{"formula": "orthorhombic intermetallic ScTa5Ru6", "sg": "Cmmm", "xc": "DFT (r2SCAN)", "DOS at EF [per eV per atom]": 0.81}